Calculations on NiCo2Ag (P4mm, #99) with revTPSS (remark: another spin order may be lower) yield a net magnetic moment of 4.07 μB/formula unit.